compound  space group  system  theory  result
PdS2 monolayer supported on TiN (100)  -  -  r²SCAN+rVV10  unrelaxed separation energy per unit area 1.12 J/m²; monolayer–substrate separation 2.66 Å; work function Φ of the contact 2.87 eV; change in E_vac after adding the 2D layer 1.52 eV
Cl2 H1 La1  R3m  isolated sheet, 2-layer-thick film  HSE06+D3  calculated electronic band gap 5.82 eV